Computed values

AlLiNa₂Sb₂ (Ibam)
functional: r²SCAN+rVV10
electron band mass: 0.57 m_0

AlPSeSi (P3m1)
functional: r²SCAN+D4
remark: doubtful
electron band mass: 0.50 m_0

Cs2RbFeCl6 (Fm-3m)
functional: r²SCAN+U+rVV10
electron band mass: 34.00 m_0

F₅KSn (C2/c)
functional: r2SCAN meta-GGA
electron band mass: 0.83 m_0